Cu2GeSe3(010) covered by Cu(111); r2SCAN+rVV10 (remark: this method failed a lab check: work of separation); work of separation per unit area 1.69 J/m^2
Ag5Au2 (I4/mmm), +1% biaxial strain in the (100) plane; DFT-HSE06; calculated band-gap energy 0.00 eV
Bi3FeMo2O12 (C2/c); r2SCAN+U; G 38.1 GPa; Young's modulus of elasticity 99.0 GPa; ν 0.30; density ρ 7.11 g/cc; K 80.1 GPa; A_U 0.55; vs experimental value: Bi3FeMo2O12 (phase not stated): density 7.16 g/cm³ (monoclinic, Fe and Mo ordered, powder X-ray diffraction)
PbCuScSe2S (Cmcm); DFT-r2SCAN; formation energy relative to the convex hull 15 meV atom⁻¹; cohesive energy per atom 4.26 eV/atom; density ρ 6.53 g/cc; ΔE_f with SOC -1.096 eV/atom
Mg2Ge2As3P (C2); DFT-PBEsol; v_L (polycrystal) 4.909 km/s; aggregate shear-wave velocity V_S 2.582 km/s; Debye temperature Θ_D from the average sound velocity 298.5 K
KLi2PaBr8 (C2/m); r2SCAN+rVV10 shifted to the HSE06 gap; refractive index for 589 nm light polarised parallel to the b-axis 1.88; refractive index at 10° from [001] at a wavelength of 589 nm 1.88; principal refractive index at 589 nm (axis close to the bc-plane normal) 1.90
Cd2ZrF8·6H2O (C2/c); r2SCAN+rVV10; hydrostatic pressure coefficient of the energy gap -1.3 meV/GPa; calculated band gap volume deformation potential 0.06 eV; calculated volume deformation potential of the minimum direct band gap -0.13 eV; K 50.2 GPa
Na2Sc2ThTe6 (C2/m); r2SCAN+rVV10; electric field gradient V_zz at Na -0.099 ×10²¹ V/m²; (V_xx − V_yy)/V_zz at the Na site 0.59; magnitude of the Na quadrupole coupling constant 0.248 MHz; highest-frequency Na NQR line 0.131 MHz; electric field gradient V_zz at Sc -0.39 ×10²¹ V/m²; (V_xx − V_yy)/V_zz at the Sc site 0.66